Computed values

Task: estimate the r2SCAN result for CaMgS2 (R-3m).
Answer: ΔEf -2.04 eV atom⁻¹